Within r2SCAN, monoclinic Al3BS6 (Cm) is found to have a unit cell volume of 364.8 Å³ and a number of atoms in the cell of 20.

tetragonal Ba2AgIn4Al3 (P-4m2) was studied in HSE06, where its unit cell volume (Z = 1) equals 267.1 Å³.

Within PET-OMAD-S (machine-learned potential), tetragonal Y2RhSi2 (P4/mbm) is found to have a unit cell volume of 186.5 Å³ and a number of atoms in the cell of 10.

rhombohedral Hf2IrPdSnAs (R3m) was studied in r2SCAN, where its unit cell volume (hexagonal axes) equals 359.6 Å³ and its number of formula units Z equals 3.

Within LDA, tetragonal PbCaZrTiO6 (I-4) is found to have a unit cell volume (Z = 2) of 244.1 Å³ and a volume per atom of 12.20 Å³.

Within rev-vdW-DF2, rhombohedral ScGeSbTe4 (R3m) is found to have a unit cell volume (hexagonal axes) of 629.3 Å³ and a number of formula units Z of 3.

Within PBE, monoclinic TaNb2C3 (Cm) is found to have a unit cell volume of 139.5 Å³, a number of atoms in the cell of 12 and a volume per atom of 11.62 Å³.

Within r2SCAN, triclinic YTi3N5 (P-1) is found to have a unit cell volume (18 atoms) of 217.4 Å³.

tetragonal BaSrW2O8 (I-4) was studied in PBEsol, where its unit cell volume equals 371.5 Å³ and its number of formula units Z equals 2.

Within r2SCAN, hexagonal Ta2Re2C2N (P6_3/mmc) is found to have a unit cell volume (14 atoms) of 157.8 Å³.

Within r2SCAN, monoclinic Ag2ScAlS2Te2 (C2) is found to have a unit cell volume (16 atoms) of 432.7 Å³.

Within r2SCAN+SOC, Cu6GaGe (P-6m2) is found to have a unit cell volume of 98.08 Å³ and a number of formula units Z of 1.